tetragonal NiRhPdSn (No. 119) was studied in r²SCAN, where its states at the Fermi level equals 0.65 per eV per atom.

orthorhombic Ca2Mg3Zn4 (No. 64) was studied in r²SCAN, where its states at the Fermi level equals 0.44 per eV per atom.

Within r²SCAN, tetragonal Ti2Fe2Ir2ZnAl (No. 115) is found to have a states at the Fermi level of 0.25 per eV per atom.

ZrTaCr4 (F-43m) was studied in r²SCAN, where its states at the Fermi level equals 0.53 per eV per atom.

tetragonal LaMgIn3 (No. 119) was studied in r²SCAN, where its states at the Fermi level equals 0.59 per eV per atom.

Within r²SCAN, hexagonal SrPd6SiAs3 (No. 187) is found to have a states at the Fermi level of 0.57 per eV per atom.

Within r²SCAN, monoclinic Fe2Rh3Ir4 (No. 12) is found to have a states at the Fermi level of 0.91 per eV per atom.

orthorhombic Sr2Ni9Ga (No. 65) was studied in r²SCAN, where its states at the Fermi level equals 0.75 per eV per atom.

tetragonal CaIn6Ga (No. 123) was studied in r²SCAN, where its states at the Fermi level equals 0.40 per eV per atom.

Within r²SCAN, tetragonal Sr2PdPt4Sn3 (No. 115) is found to have a states at the Fermi level of 0.50 per eV per atom.

Within r2SCAN+rVV10, monoclinic CsRbReS4 (No. 11) is found to have a states at the Fermi level of 0.49 per eV per atom.

Within r²SCAN, EuNbO3 (Imma) is found to have a states at the Fermi level of 0.33 per eV per atom.